compound, symmetry, theory, depairing critical current density in the clean limit [MA/cm²]
LuZrGe4, Amm2, "derived from Eliashberg theory (on r²SCAN's linear response, with PBEsol's spin-orbit correction)", 0.55